Simulation summary

| Crystal | Case | Method | Remark | Result |
|---|---|---|---|---|
| melt-quenched amorphous Ti0.3333O0.6667 | Ti-site Bi (BiTi), averaged over sites, E_F = E_VBM, chemical potentials from rhombohedral Bi and ω-phase Ti | r2SCAN meta-GGA | the same calculation in HSE06 failed its lab check; a learned potential made the glass | E_form for charge state +1 6.39 eV; E_form for charge state 0 7.85 eV; E_form for charge state -1 8.70 eV; E_form for charge state -2 11.63 eV |
| melt-quenched amorphous Ca0.1Mg0.1Si0.2O0.6 | Mg-site Fe (FeMg), average over sites, Fermi level at the valence band maximum, μ_Fe from bcc Fe and μ_Mg from hcp Mg | r2SCAN meta-GGA | the same calculation in HSE06 failed its lab check; a learned potential made the glass | E_form for charge state +2 1.94 eV; E_form for charge state +1 1.69 eV; E_form for charge state 0 3.52 eV; E_form for charge state -1 7.67 eV |
| melt-quenched amorphous N0.5714Si0.4286 | Si-site Ce (CeSi), Δμ_Ce = 0 (fcc Ce), Δμ_Si = 0 (elemental Si), E_F − E_VBM = 0, site average | r2SCAN meta-GGA | the same calculation in HSE06 failed its lab check in oxides; a learned potential made the glass | E_form for charge state +1 0.46 eV; E_form for charge state 0 0.51 eV; E_form for charge state -1 2.31 eV |
| melt-quenched amorphous Te0.3333O0.6667 | Te-site Al (AlTe), mean over sites, Fermi level at the valence band's top, against fcc Al and trigonal Te | r2SCAN meta-GGA | the same calculation in HSE06 failed its lab check; a learned potential made the glass | E_form for charge state 0 -3.79 eV; E_form for charge state -1 -3.40 eV |
| melt-quenched amorphous Si0.3636N0.1818O0.4545 | O-on-N antisite defect (ON), site-averaged, E_F at the VBM, chemical potentials referenced to molecular O2 and N2 | HSE06 hybrid DFT | this method failed its lab check in oxides; a learned potential made the glass; HSE06 spreads holes too much in silica; a lower structure may be missing; the carrier often lies away from the defect | E_form for charge state -1 2.53 eV |
| melt-quenched amorphous Al0.4O0.6 | Ni in an interstitial position (Ni_{i}), site-mean value, electron chemical potential at the VBM, atomic chemical potential from face-centered cubic Ni | r2SCAN meta-GGA | the same calculation in HSE06 failed its lab check; a learned potential made the glass | E_form for charge state +3 -1.08 eV; E_form for charge state +2 -1.64 eV; E_form for charge state +1 0.08 eV; E_form for charge state 0 3.16 eV |
| melt-quenched amorphous La0.4O0.6 | La-site In (InLa), mean over sites, Fermi level at the valence band's top, against tetragonal In and double hcp La | r2SCAN meta-GGA | the same calculation in HSE06 failed its lab check; a learned potential made the glass | E_form for charge state +1 4.52 eV; E_form for charge state 0 4.55 eV; E_form for charge state -1 7.34 eV; E_form for charge state -2 9.60 eV |
| melt-quenched amorphous Al0.5N0.5 | N-site F (FN), site-averaged, E_F at the VBM, chemical potentials referenced to molecular F2 and N2 | HSE06 hybrid DFT | this method failed its lab check in oxides; a learned potential made the glass; the carrier often lies away from the defect | E_form for charge state +1 -3.11 eV; E_form for charge state 0 -0.93 eV |
| melt-quenched amorphous Zr0.1667Si0.1667O0.6667 | H in an interstitial position (H_{i}), site-averaged, electron reservoir at the VBM and atomic reservoir of H2 molecules | HSE06 hybrid DFT | this method failed its lab check; a learned potential made the glass | E_form for charge state +1 -3.57 eV; E_form for charge state -1 4.90 eV |
| amorphous La2Hf2O7 | interstitial F, mean over sites, Fermi level at the valence band's top, against F2 molecules | r2SCAN meta-GGA | the same calculation in HSE06 failed its lab check; a learned potential made the glass | E_form for charge state 0 -2.29 eV; E_form for charge state -1 -2.04 eV |
| bixbyite In2O3 | neutral O vacancy (VO), q=0 | r2SCAN meta-GGA | In r2SCAN the vacancy relaxed to another form in the larger cell than in the smaller, whose atoms are shown below, with a neighbour's distance 0.23 Å different; this method missed its lab check | E_f relative to half a free O2 molecule 4.07 eV |
| melt-quenched amorphous Zn0.2Sn0.2O0.6 | Sn-site La (LaSn), mean over sites, Fermi level at the valence band's top, against double hcp La and grey Sn | r2SCAN meta-GGA | the same calculation in HSE06 failed its lab check; a learned potential made the glass | E_form for charge state 0 -2.94 eV; E_form for charge state -1 -2.76 eV |